Simulation summary

| crystal | space group | theory | density [g/cm³] | cohesive energy [eV/atom] | states at Fermi level [per eV per atom] |
|---|---|---|---|---|---|
| Mg₇Zn | C2/m, #12 | r²SCAN | 2.29 | 1.66 | 0.348 |